Within r²SCAN+rVV10, CaLa3Se4 (Cmmm) is found to have a closest Ca–Se contact distance of 2.96 Å and a closest La–Se contact distance of 3.02 Å.

Y2Ta4Al3N3 (C2/c) was studied in r2SCAN, where its closest Ta–N contact distance equals 2.13 Å, its closest Y–N contact distance equals 2.44 Å and its nearest-neighbour Al–Al distance equals 2.77 Å.

Within r²SCAN+rVV10, MnGaSn2S5 (Cmc21) is found to have a closest Ga–S contact distance of 2.26 Å, a closest Mn–S contact distance of 2.41 Å and a closest Sn–S contact distance of 2.60 Å.

Within r2SCAN, PbZrO3 (lead zirconate) (Amm2) is found to have a closest Zr–O contact distance of 2.02 Å and a closest Pb–O contact distance of 2.34 Å.